Computed values

Bi<sub>3</sub>NbO<sub>7</sub> (bismuth niobium oxide) [C222<sub>1</sub>]
functional: r2SCAN meta-GGA
n-type DOS effective mass: 0.79 m₀
effective conduction band density of states (300 K): 1.8e+19 per cm³
energy separation between the two lowest conduction bands: 0.29 eV
effective mass of a hole (m*<sub>h</sub>): 2.5 m₀
valence-band density-of-states effective mass: 5.6 m₀
valence band effective density of states N<sub>v</sub> at room temperature: 3.3e+20 per cm³

CsRbGeSeS<sub>2</sub> [C2/m]
functional: r²SCAN+rVV10
n-type DOS effective mass: 1.6 m₀
effective conduction band density of states (300 K): 5e+19 per cm³
energy separation between the two lowest conduction bands: 0.58 eV
effective mass of a hole (m*<sub>h</sub>): 1.7 m₀
valence-band density-of-states effective mass: 2.0 m₀
valence band effective density of states N<sub>v</sub> at room temperature: 7.2e+19 per cm³

Cs<sub>2</sub>MoBr<sub>4</sub>Cl<sub>2</sub> [C2/m]
functional: r²SCAN+U+rVV10
n-type DOS effective mass: 3.8 m₀
effective conduction band density of states (300 K): 1.9e+20 per cm³
separation between the lowest conduction band and the next one of the same spin: 1.36 eV
effective mass of a hole (m*<sub>h</sub>): 3.7 m₀
valence-band density-of-states effective mass: 3.7 m₀
valence band effective density of states N<sub>v</sub> at room temperature: 1.8e+20 per cm³

K2CaMgF6 [P4/mmm]
functional: r2SCAN meta-GGA
n-type DOS effective mass: 0.54 m₀
effective conduction band density of states (300 K): 1e+19 per cm³
energy separation between the two lowest conduction bands: 2.14 eV
effective mass of a hole (m*<sub>h</sub>): 9.6 m₀
valence-band density-of-states effective mass: 18 m₀
valence band effective density of states N<sub>v</sub> at room temperature: 1.9e+21 per cm³

Rb<sub>4</sub>OI<sub>2</sub> [I4/mmm]
functional: r²SCAN+rVV10
n-type DOS effective mass: 0.35 m₀
effective conduction band density of states (300 K): 5.3e+18 per cm³
energy separation between the two lowest conduction bands: 1.00 eV
effective mass of a hole (m*<sub>h</sub>): 1.6 m₀
valence-band density-of-states effective mass: 6.0 m₀
valence band effective density of states N<sub>v</sub> at room temperature: 3.6e+20 per cm³

NaLiTi3O7 [Fmmm]
functional: r2SCAN meta-GGA
n-type DOS effective mass: 2.3 m₀
effective conduction band density of states (300 K): 8.8e+19 per cm³
energy separation between the two lowest conduction bands: 0.27 eV
effective mass of a hole (m*<sub>h</sub>): 1.6 m₀
valence-band density-of-states effective mass: 2.4 m₀
valence band effective density of states N<sub>v</sub> at room temperature: 9.3e+19 per cm³

NiIr<sub>2</sub>F<sub>8</sub> (nickel iridium fluoride) [C2/m]
functional: r²SCAN+U
n-type DOS effective mass: 6.1 m₀
effective conduction band density of states (300 K): 3.8e+20 per cm³
separation between the lowest conduction band and the next one of the same spin: 0.34 eV
effective mass of a hole (m*<sub>h</sub>): 3.7 m₀
valence-band density-of-states effective mass: 9.4 m₀
valence band effective density of states N<sub>v</sub> at room temperature: 7.2e+20 per cm³

C12H8O4 [P-1]
functional: r²SCAN+rVV10
n-type DOS effective mass: 5.4 m₀
effective conduction band density of states (300 K): 3.2e+20 per cm³
energy separation between the two lowest conduction bands: 0.15 eV
effective mass of a hole (m*<sub>h</sub>): 2.9 m₀
valence-band density-of-states effective mass: 2.7 m₀
valence band effective density of states N<sub>v</sub> at room temperature: 1.1e+20 per cm³

Fe<sub>3</sub>TeO<sub>8</sub> [P2]
functional: r²SCAN+U
n-type DOS effective mass: 0.62 m₀
effective conduction band density of states (300 K): 1.2e+19 per cm³
separation between the lowest conduction band and the next one of the same spin: 2.41 eV
spin splitting between the conduction band edges: 1.64 eV
effective mass of a hole (m*<sub>h</sub>): 1.4 m₀
valence-band density-of-states effective mass: 2.3 m₀

TlCoZrS3 [P21/m]
functional: r2SCAN meta-GGA
n-type DOS effective mass: 1.1 m₀
effective conduction band density of states (300 K): 3e+19 per cm³
separation between the lowest conduction band and the next one of the same spin: 0.00 eV
effective mass of a hole (m*<sub>h</sub>): 5.4 m₀
valence-band density-of-states effective mass: 9.3 m₀
valence band effective density of states N<sub>v</sub> at room temperature: 7.1e+20 per cm³

Cs<sub>2</sub>KP (cesium potassium phosphide) [P6<sub>3</sub>/mmc]
functional: r²SCAN+rVV10
n-type DOS effective mass: 0.23 m₀
effective conduction band density of states (300 K): 2.8e+18 per cm³
energy separation between the two lowest conduction bands: 1.38 eV
effective mass of a hole (m*<sub>h</sub>): 2.3 m₀
valence-band density-of-states effective mass: 4.4 m₀
valence band effective density of states N<sub>v</sub> at room temperature: 2.3e+20 per cm³

beta-dirubidium carbonate
functional: r2SCAN meta-GGA
n-type DOS effective mass: 0.58 m₀
effective conduction band density of states (300 K): 1.1e+19 per cm³
energy separation between the two lowest conduction bands: 0.99 eV
effective mass of a hole (m*<sub>h</sub>): 6.8 m₀
valence-band density-of-states effective mass: 8.5 m₀
valence band effective density of states N<sub>v</sub> at room temperature: 6.3e+20 per cm³

Rb<sub>2</sub>U<sub>2</sub>HfSe<sub>6</sub> (rubidium uranium hafnium selenide) [C2/m]
functional: r²SCAN+rVV10
n-type DOS effective mass: 0.90 m₀
effective conduction band density of states (300 K): 2.1e+19 per cm³
separation between the lowest conduction band and the next one of the same spin: 0.06 eV
effective mass of a hole (m*<sub>h</sub>): 9.2 m₀
valence-band density-of-states effective mass: 9.6 m₀
valence band effective density of states N<sub>v</sub> at room temperature: 7.5e+20 per cm³

Rb3Sr2BiO6 [C2/m]
functional: r2SCAN meta-GGA
n-type DOS effective mass: 0.52 m₀
effective conduction band density of states (300 K): 9.5e+18 per cm³
energy separation between the two lowest conduction bands: 3.24 eV
effective mass of a hole (m*<sub>h</sub>): 4.7 m₀
valence-band density-of-states effective mass: 11 m₀
valence band effective density of states N<sub>v</sub> at room temperature: 9.1e+20 per cm³

Cr<sub>2</sub>Ti<sub>3</sub>Sb(PO<sub>4</sub>)<sub>6</sub> [P1]
functional: r²SCAN+U
n-type DOS effective mass: 23 m₀
effective conduction band density of states (300 K): 2.7e+21 per cm³
separation between the lowest conduction band and the next one of the same spin: 0.02 eV
spin splitting between the conduction band edges: 0.02 eV
effective mass of a hole (m*<sub>h</sub>): 48 m₀
valence-band density-of-states effective mass: 15 m₀

Cs3ClF6 [Immm]
functional: r2SCAN meta-GGA
n-type DOS effective mass: 10 m₀
effective conduction band density of states (300 K): 7.9e+20 per cm³
energy separation between the two lowest conduction bands: 0.04 eV
effective mass of a hole (m*<sub>h</sub>): 16 m₀
valence-band density-of-states effective mass: 18 m₀
valence band effective density of states N<sub>v</sub> at room temperature: 1.9e+21 per cm³

Mg(HSeO3)2 [P21/c]
functional: r2SCAN meta-GGA
n-type DOS effective mass: 2.0 m₀
effective conduction band density of states (300 K): 7.2e+19 per cm³
energy separation between the two lowest conduction bands: 0.14 eV
effective mass of a hole (m*<sub>h</sub>): 8.2 m₀
valence-band density-of-states effective mass: 13 m₀
valence band effective density of states N<sub>v</sub> at room temperature: 1.1e+21 per cm³

In<sub>2</sub>SnO<sub>5</sub> (indium tin oxide) [Cmcm]
functional: r2SCAN meta-GGA
n-type DOS effective mass: 0.23 m₀
effective conduction band density of states (300 K): 2.8e+18 per cm³
energy separation between the two lowest conduction bands: 2.35 eV
effective mass of a hole (m*<sub>h</sub>): 1.8 m₀
valence-band density-of-states effective mass: 4.8 m₀
valence band effective density of states N<sub>v</sub> at room temperature: 2.6e+20 per cm³

K<sub>2</sub>U(PO<sub>4</sub>)<sub>2</sub> [P-3]
functional: r²SCAN+U
n-type DOS effective mass: 12 m₀
effective conduction band density of states (300 K): 1e+21 per cm³
separation between the lowest conduction band and the next one of the same spin: 0.00 eV
spin splitting between the conduction band edges: 0.79 eV
valence-band density-of-states effective mass: 30 m₀
valence band effective density of states N<sub>v</sub> at room temperature: 4.1e+21 per cm³

Cs2Tl2MgBr6 [C2/m]
functional: r²SCAN+rVV10
n-type DOS effective mass: 1.2 m₀
effective conduction band density of states (300 K): 3.3e+19 per cm³
energy separation between the two lowest conduction bands: 0.78 eV
effective mass of a hole (m*<sub>h</sub>): 1.4 m₀
valence-band density-of-states effective mass: 2.1 m₀
valence band effective density of states N<sub>v</sub> at room temperature: 7.8e+19 per cm³

Cu<sub>4</sub>(NH<sub>3</sub>)(CN<sub>2</sub>)<sub>2</sub> [P6<sub>3</sub>mc]
functional: r2SCAN meta-GGA
n-type DOS effective mass: 3.4 m₀
effective conduction band density of states (300 K): 1.6e+20 per cm³
energy separation between the two lowest conduction bands: 0.00 eV
effective mass of a hole (m*<sub>h</sub>): 1.6 m₀
valence-band density-of-states effective mass: 2.7 m₀
valence band effective density of states N<sub>v</sub> at room temperature: 1.1e+20 per cm³

Ca<sub>2</sub>ScF<sub>7</sub> (calcium scandium fluoride) [P2<sub>1</sub>/c]
functional: r2SCAN meta-GGA
n-type DOS effective mass: 23 m₀
effective conduction band density of states (300 K): 2.7e+21 per cm³
energy separation between the two lowest conduction bands: 0.00 eV
effective mass of a hole (m*<sub>h</sub>): 45 m₀
valence-band density-of-states effective mass: 25 m₀
valence band effective density of states N<sub>v</sub> at room temperature: 3.1e+21 per cm³

PbBiO2Cl [Cmcm]
functional: r2SCAN meta-GGA
n-type DOS effective mass: 0.37 m₀
effective conduction band density of states (300 K): 5.6e+18 per cm³
energy separation between the two lowest conduction bands: 0.73 eV
effective mass of a hole (m*<sub>h</sub>): 2.0 m₀
valence-band density-of-states effective mass: 8.3 m₀
valence band effective density of states N<sub>v</sub> at room temperature: 6e+20 per cm³

strontium molybdate(VI) (SrMoO<sub>4</sub>) [P2<sub>1</sub>/c]
functional: r2SCAN meta-GGA
n-type DOS effective mass: 10 m₀
effective conduction band density of states (300 K): 7.9e+20 per cm³
energy separation between the two lowest conduction bands: 0.00 eV
effective mass of a hole (m*<sub>h</sub>): 10 m₀
valence-band density-of-states effective mass: 14 m₀
valence band effective density of states N<sub>v</sub> at room temperature: 1.4e+21 per cm³